TlGdSe2 (R-3m) by r2SCAN => volume of the conventional unit cell (hexagonal axes, Z = 3) 356.8 Å³